Calculated properties

Q: What does the study of a defect (r2SCAN, along one configuration coordinate) give for substitutional nitrogen on the oxygen site in monoclinic Ga$_{2}$O$_{3}$?
A: The defect luminescence FWHM at room temperature is 0.63 eV and the total Huang-Rhys (HR) factor of the defect centre is 17.8.